First-principles data

Task: estimate the DFT (r2SCAN) result for K₂AgAuH₆ in No. 139.
Answer: V_zz(K) 0.33 ×10²¹ V/m², EFG asymmetry (K) 0.00, absolute value of eQV_zz/h at the potassium nucleus 0.478 MHz, maximum potassium nuclear quadrupole resonance (NQR) frequency 0.239 MHz, V_zz(Ag) -33.2 ×10²¹ V/m² and EFG asymmetry (Ag) 0.00